We ran HSE06 on Ba₂SiSe₂S₂ [P2₁/m] and found that its volume of the unit cell (Z = 2) is 406.8 Å³ and its volume per atom is 29.05 Å³. We ran PET-OMat-S (machine-learned potential) on SnSi₂Ge₃ [Cm] and found that its volume of the unit cell is 291.0 Å³, its number of formula units Z is 2 and its volume per atom is 24.25 Å³.